Calculated properties

| Crystal | Symmetry | Functional | Result |
|---|---|---|---|
| α-Na2S2 | P-62m | DFT-r2SCAN | elastic tensor component C11 54.6 GPa; elastic tensor component C12 21.7 GPa; elastic tensor component C13 11.3 GPa; elastic tensor component C33 69.8 GPa; elastic tensor component C44 10.2 GPa |
| orthorhombic Ga2 Ni1 Yb1 | Cmcm | DFT-r2SCAN | elastic tensor component C11 157 GPa; elastic tensor component C12 61.1 GPa; elastic tensor component C13 83.7 GPa; elastic tensor component C22 98.4 GPa; elastic tensor component C23 43.6 GPa; elastic tensor component C33 130 GPa |